delafossite silver aluminum oxide (AgAlO2) in R-3m, #166 was studied in DFT-PBEsol, where its lowest optical-branch frequency at the BZ center (negative for an imaginary mode) equals 100.2 cm⁻¹, its orientation-averaged linear thermal expansion coefficient α_L(300 K) equals 7.224 ppm/°C, its basal-plane linear expansion coefficient α_⊥ at 300 K equals 9.060 ppm/°C, its α_c at 300 K equals 3.550 ppm/°C, its thermodynamic Grüneisen parameter γ_th at 300 K equals 1.306 and its isobaric heat capacity at 300 K equals 74.24 J/(mol K).
Within PBEsol+DMFT, Y8Co3CuS4 in Cm is found to have a γ of 26.42 mJ/(mol K²).
Within r2SCAN+rVV10, C₈H₈CoN₄O₂S₂ in P2₁/c, #14 is found to have an isochoric heat capacity C_V at T = 50 K of 65 J/(mol K), an isochoric heat capacity C_V at T = 100 K of 138 J/(mol K), an isochoric heat capacity C_V at T = 200 K of 230 J/(mol K), an isochoric heat capacity C_V at T = 298 K of 292 J/(mol K), an isochoric heat capacity C_V at T = 600 K of 425 J/(mol K) and an isochoric heat capacity C_V at T = 1000 K of 510 J/(mol K).
Within PBEsol+DMFT, Co1 Ir3 Ni1 in Cm, #8 is found to have a γ of 22.995 mJ/(mol K²).